At the r2SCAN+rVV10 level, TiTlCsI₆ [P312] shows a normalized first moment of the occupied Ti 3d projected density of states about the VBM of -2.30 eV, an I 5p orbital occupancy per atom of 5.3 and a normalized first moment of the occupied I 5p projected density of states about the VBM of -1.56 eV.
According to r2SCAN+rVV10, CeS₂I₂ [C2/m] has a normalized first moment of the occupied I 5p projected density of states about the VBM of -1.56 eV.
At the r2SCAN+rVV10 level, GaTlK₂Br₄ [P2/m] shows a normalized first moment of the occupied Ga 4s projected density of states about the VBM of -2.71 eV, a Ga 4p orbital occupancy per atom of 0.8, a Br 4p orbital occupancy per atom of 5.6 and a normalized first moment of the occupied Br 4p projected density of states about the VBM of -1.57 eV.
At the r2SCAN level, MgInCrS4 [Imma] shows a normalized first moment of the occupied S 3p projected density of states about the VBM of -2.33 eV.
According to r2SCAN, Ag2GeS3 [P21/c] has a normalized first moment of the occupied S 3p projected density of states about the VBM of -3.06 eV.
According to r2SCAN+rVV10, SrMnGe2S6 [C2/c] has a normalized first moment of the occupied S 3p projected density of states about the VBM of -2.19 eV.
According to r2SCAN+rVV10, UHBr₆ [P1̄] has a normalized first moment of the occupied Br 4p projected density of states about the VBM of -1.78 eV.
At the r2SCAN+rVV10 level, In₄HgI₂Cl₂ [C2/m] shows a normalized first moment of the occupied I 5p projected density of states about the VBM of -3.35 eV, a Cl 3p orbital occupancy per atom of 5.4 and a normalized first moment of the occupied Cl 3p projected density of states about the VBM of -4.57 eV.
According to r2SCAN+rVV10, TlNaK₂Br₆ [P2₁/c] has a normalized first moment of the occupied Br 4p projected density of states about the VBM of -0.84 eV.
According to r2SCAN+rVV10, ThCuKSeS₂ [Cmcm] has a normalized first moment of the occupied Th 5f projected density of states about the VBM of -1.55 eV, a Se 4p orbital occupancy per atom of 4.7, a normalized first moment of the occupied Se 4p projected density of states about the VBM of -2.52 eV, a S 3p orbital occupancy per atom of 4.7 and a normalized first moment of the occupied S 3p projected density of states about the VBM of -2.46 eV.
According to r2SCAN+U+rVV10, PuCu₂Cl₆ [P2₁/c] has a normalized first moment of the occupied Cl 3p projected density of states about the VBM of -2.95 eV.
According to r2SCAN+rVV10, Ba₂GeSb₂ [P2₁/c] has a normalized first moment of the occupied Sb 5s projected density of states about the VBM of -8.56 eV, a Sb 5p orbital occupancy per atom of 4.3 and a normalized first moment of the occupied Sb 5p projected density of states about the VBM of -1.67 eV.